According to GFN1-xTB (tight binding), Ge₄SiSn₃ [P-43m, No. 215] has a volume of the conventional unit cell of 213.4 Å³, a number of atoms in the cell of 8 and a volume per atom of 26.68 Å³.